{"formula": "SnBrF", "sg": "Pnma", "xc": "HSE06", "calculated band-gap energy [eV]": 3.99}
{"formula": "AgThNSe", "sg": "P4/nmm", "xc": "HSEsol", "calculated band-gap energy [eV]": 1.64}